Compound  Symmetry  Theory  Formation energy [eV/atom]
Al1 Cl5 Cu1  C2/c  r²SCAN+rVV10  -1.3